Calculated properties

[PET-OMat-S (machine-learned potential)] TiNbSiC in P-3m1: lowest q = 0 optical phonon frequency ν_opt (minus sign if imaginary) = 106.1 1/cm
[r²SCAN+rVV10 with HSE06 band edges] ZrTe2/1L GeS junction (remark: this method failed a lab check: a barrier's change between two contacts, against spectra): ΦBn = 1.78 eV, ΦBp = 0.623 eV
[r²SCAN] ScTi5Ru6 in Immm: number of 3d electrons per scandium atom in filled states = 1.9, centre of gravity of the occupied Sc 3d states with respect to the Fermi energy = -2.42 eV, number of 3d electrons per titanium atom in filled states = 2.7, centre of gravity of the occupied Ti 3d states with respect to the Fermi energy = -2.47 eV, number of 4d electrons per ruthenium atom in filled states = 7.4, centre of gravity of the occupied Ru 4d states with respect to the Fermi energy = -2.67 eV
[r²SCAN+rVV10] TlCu2Br3 in Cmcm: computed energy gap = 2.06 eV